Simulation summary

Within an optimally tuned hybrid (PBE-based, with a spin-orbit correction), CuNa2KO2 (#107) is found to have a calculated lowest direct band gap minus fundamental band gap from the optimally tuned hybrid of 0.46 eV.